Computed values

dithallium oxide (P-3m1) by r2SCAN+rVV10 -> total moment μ_tot 0.00 μB per formula unit
Na2CsBP2 (I4/mmm) by r2SCAN+rVV10 -> total magnetic moment 0.00 μB per formula unit
A15 trimolybdenum silicide (Pm-3n) by r2SCAN -> magnetic moment 0.00 μB/formula unit
MgSi16O32 (P2/m) by r2SCAN -> total magnetic moment 0.00 μB per formula unit
SnHgCs2O4 (I-4) by r2SCAN+rVV10 -> magnetic moment per formula unit 0.00 μB
Hg6CaCl8 (R-3) by r2SCAN+rVV10 -> magnetic moment 0.00 μB/formula unit
CuTe (P4/nmm) by r2SCAN+rVV10 -> total moment μ_tot 0.00 μB per formula unit
CsNiH3 (P63/mmc) by r2SCAN -> magnetic moment 0.00 μB/formula unit
Zr14KS12 (Cmmm) by r2SCAN -> net magnetic moment 0.00 μB per formula unit
BaAgCuGeS4 (I-4) by r2SCAN+rVV10 -> total spin moment per formula unit 0.00 μB
OsGd3C4 (Immm) by r2SCAN -> magnetic moment 21.4 μB/formula unit
Cu4Rb4Br8Cl3 (Cmmm) by r2SCAN+rVV10 -> net moment 0.46 μB/formula unit
AgYbGe (P-62m) by r2SCAN+D4 -> magnetic moment per formula unit 0.42 μB
Fe2Al2SiTe2 (C2/m) by r2SCAN -> net moment per formula unit 0.00 μB
Ti29N32 (Pmm2) by r2SCAN -> net moment per formula unit 0.00 μB
ilmenite NiTiO3 (R-3) by mBJ (remark: not the ground state) -> net magnetic moment 2.0 μB per formula unit
Hg7CuAg16Si8O32 (P2) by r2SCAN (remark: the magnetic order is undecided) -> total spin moment 1.00 μB/formula unit
GaFeZnO4 (Imma) by r2SCAN -> net moment per formula unit 0.00 μB
MnLaSi2 (Cmcm) by PBEsol (remark: other calculations of this phase find no net moment) -> total spin moment per formula unit 1.83 μB
sodium yttrium oxide (C2/c) by HSE06 -> magnetic moment per formula unit 0.00 μB
monoclinic double perovskite MoCaSr2O6 by r2SCAN -> net magnetic moment 0.00 μB/formula unit
RhCu2Ba2O6 (C2/m) by r2SCAN+U -> magnetic moment 3.00 μB per formula unit
Co2LiSe2 (P4mm) by r2SCAN -> net magnetic moment 0.00 μB/formula unit
Ba2TaO6B (P21) by r2SCAN -> net magnetic moment 0.00 μB/formula unit